| compound | space group | method | result |
|---|---|---|---|
| Na2UO2(BO3) | Cmcm | r2SCAN+U shifted to the HSE06 gap | refractive index at long wavelengths 1.75; electronic permittivity 3.06; refractive index at 589 nm 1.77; birefringence at long wavelengths 0.123; birefringence at 589 nm 0.124; Abbe number 46 |
| BiMg₂ZrO₆ | R3 | r2SCAN and HSE06 | strongest infrared line 406 cm-1; strongest infrared line's intensity 1760 km/mol; total infrared intensity 10036 km/mol; highest polar longitudinal frequency 670 cm-1 |